{"formula": "Ca7LaCo8N8", "sg": "I-4m2, tetragonal", "xc": "r²SCAN", "largest atomic moment [μB]": 1.38, "magnetisation [T]": 0.00, "size of the spin polarisation at Fermi level [%]": 0.00}
{"formula": "Fe5Cu", "sg": "Cmmm, orthorhombic", "xc": "r²SCAN", "width of hyperbolic range [eV]": 0.00, "mean interband ε2 from 800 to 2500 nm": 26}
{"formula": "Pb2CdUO6", "sg": "P21/c, monoclinic", "case": "n-type conduction", "xc": "HSE06 + SOC", "remark": "The electrons are so heavy that they may hop rather than move in bands, which the calculation assumes", "Seebeck coefficient at 300 K (doping 1e+18 per cm³) [μV/K]": -752, "Seebeck coefficient at 300 K (doping 1e+19 per cm³) [μV/K]": -554, "Seebeck coefficient at 300 K (doping 1e+20 per cm³) [μV/K]": -356, "Seebeck coefficient at 300 K (doping 1e+21 per cm³) [μV/K]": -166}
{"formula": "SrCuSb", "sg": "P-6m2, hexagonal", "case": "121Sb Mössbauer spectrum", "xc": "r2SCAN+rVV10", "isomer shift against InSb (Sb) [mm/s]": 1.93, "quadrupole coupling (Sb) [mm/s]": 2.69, "field gradient Vzz (Sb) [×10²¹ V/m²]": -6.14, "field gradient's asymmetry (Sb)": 0.00}
{"formula": "dinickel boride deposited on silicon(001)", "xc": "r²SCAN", "interface energy [J/m²]": 0.53}
{"formula": "C8H7EuO9S", "sg": "P-1, triclinic", "xc": "r2SCAN+rVV10", "nearest neighbours (H–O) [Å]": 0.97, "nearest neighbours (H–C) [Å]": 1.08, "nearest neighbours (C–O) [Å]": 1.26, "nearest neighbours (C–C) [Å]": 1.38, "nearest neighbours (O–S) [Å]": 1.46, "nearest neighbours (Eu–O) [Å]": 2.40}
{"formula": "NH4InBr4", "sg": "I41/a, tetragonal", "xc": "r2SCAN+rVV10", "electron density of states mass [m_e]": 0.48, "effective density of conduction states at 300 K [per cm³]": 8.4e+18, "distance to the next conduction band [eV]": 0.90, "hole mass [m_e]": 5.1, "hole density of states mass [m_e]": 9.3, "effective density of valence states at 300 K [per cm³]": 7.1e+20}
{"formula": "KTlIn2Cl4", "sg": "P2/m, monoclinic", "xc": "GGA-PBEsol", "remark": "doubtful", "hole mass (harmonic mean over directions) [m_e]": 0.351}
{"formula": "La4Bi2S9", "sg": "Pnma", "xc": "r2SCAN+rVV10 shifted to the HSE06 gap", "refractive index at long wavelengths": 2.90, "electronic permittivity": 8.39, "refractive index at 589 nm": 3.24, "birefringence at long wavelengths": 0.065, "birefringence at 589 nm": 0.119, "onset of direct absorption at 1 per μm [eV]": 2.27}
{"formula": "TiRh2In", "sg": "Fm-3m, cubic", "xc": "r²SCAN", "lowest optical phonon at the zone centre (negative if imaginary) [cm⁻¹]": 143.7}
{"formula": "PtF3", "sg": "R-3, rhombohedral", "xc": "r²SCAN", "Curie temperature [K]": 48, "mean field temperature [K]": 56, "Curie Weiss temperature [K]": 56, "magnon bandwidth [meV]": 25, "spin wave stiffness [meV Å²]": 97, "exchange stiffness [pJ/m]": 0.73, "measured": "Curie temperature = 16 K (LiSbF6 type, magnetization), Curie-Weiss temperature = 18 K (LiSbF6 type)"}
{"formula": "CsMnMo2O8", "sg": "C2/m, monoclinic", "xc": "r2SCAN+U", "electron mass (along b) [m_e]": 19, "electron mass (along a) [m_e]": 38}
{"formula": "MgZnSSe", "sg": "Pm, monoclinic", "case": "+1.6% (001) biaxial strain, out-of-plane dimension fixed", "xc": "HSE", "calculated smallest direct gap [eV]": 3.061}
{"formula": "R-3m copper indium oxide (11-20)/P4mm barium titanate (110) heterojunction", "xc": "r2SCAN+rVV10 with HSE06 band edges", "valence offset (film less substrate) [eV]": 2.18, "conduction offset (film less substrate) [eV]": 0.586}
{"formula": "Ag3P11", "sg": "Cm, monoclinic", "xc": "r²SCAN", "energy above hull [meV/atom]": 0.0, "cohesive energy [eV/atom]": 3.33, "density [g/cm³]": 3.84, "measured": "density = 3.88 g/cm³ (monoclinic, X-ray density, X-ray diffraction)"}
{"formula": "Na3Ag3CdBr8", "sg": "R-3m, rhombohedral", "xc": "r2SCAN+rVV10 shifted to the HSE06 gap", "refractive index at long wavelengths": 1.91, "electronic permittivity": 3.65, "refractive index at 589 nm": 1.96, "birefringence at long wavelengths": 0.019, "birefringence at 589 nm": 0.022, "Abbe number": 29}
{"formula": "SrLaAlO4", "sg": "I4mm", "xc": "TPSS", "mean electron effective mass [electron masses]": 0.63}
{"formula": "Nb2TiSiC4", "sg": "P3m1, trigonal", "case": "+1.6% uniaxial strain parallel to [11-20]", "xc": "r²SCAN", "lowest optical phonon at the zone centre (negative if imaginary) [cm⁻¹]": 90.16}
{"formula": "Cd2OS", "sg": "Cm, monoclinic", "xc": "r²SCAN", "remark": "without LO-TO splitting", "highest zone-center phonon frequency [cm⁻¹]": 442}
{"formula": "NaBiCl6", "sg": "R-3m", "xc": "HSE", "density [g/cm³]": 2.683, "mean distance to the nearest neighbour [Å]": 2.656, "lattice constant a [Å]": 7.028, "lattice constant c [Å]": 19.30, "mean distance from the Na site to its 12 nearest neighbours [Å]": 3.936}
{"formula": "Fm-3m gold(111) with an I41md niobium arsenide (001) overlayer", "xc": "r2SCAN+rVV10", "shortest distance across [Å]": 2.73}
{"formula": "HfTe3", "sg": "P21/m", "xc": "r2SCAN+D4", "density [g/cm³]": 7.90, "energy above competing phases [meV/atom]": 22, "states at Fermi level [per eV per atom]": 0.31}
{"formula": "Ba2Mg3O5", "sg": "Immm, orthorhombic", "xc": "SevenNet-0 (machine-learned potential)", "formation energy [eV per atom]": -2.52}
{"formula": "CsCoAmSe3", "sg": "Cmcm, orthorhombic", "xc": "r2SCAN+rVV10", "field gradient Vzz (Cs) [×10²¹ V/m²]": 5.25, "field gradient's asymmetry (Cs)": 0.93, "quadrupole coupling size (Cs) [MHz]": 0.435, "highest NQR line (Cs) [MHz]": 0.085, "field gradient Vzz (Co) [×10²¹ V/m²]": 2.42, "field gradient's asymmetry (Co)": 0.80}